## Ti2Ni8IrPtAl4 (P4/mmm), partner: Cu(001)
DFT-r2SCAN results
work of adhesion at the interface with Cu(001) calculated with the r2SCAN functional: 4.20 J m⁻²
W_ad/W_coh with Cu(001) (r2SCAN): 1.20